DFT results

## villiaumite (NaF)
PET-OMAD-S+D3(BJ) (machine-learned potential) results
unit cell volume (Z = 4): 95.95 Å³
volume per atom: 11.99 Å³